Calculated properties

PET-MAD-S 1.6 (machine-learned potential) run on orthorhombic Pb4MgSe4S [Immm] (remark: doubtful: the cell and its end members may not have kept one structure) finished: alloy formation enthalpy from the Immm parent compounds MgPb4S5 and MgPb4Se5 = 0.175 meV/atom